First-principles data

According to r2SCAN+rVV10, KAgCeBr6 (P-31c) has a field gradient Vzz (Br) of -9.03 ×10²¹ V/m², a field gradient's asymmetry (Br) of 0.16, a quadrupole coupling size (Br) of 67.4 MHz and a highest NQR line (Br) of 33.8 MHz.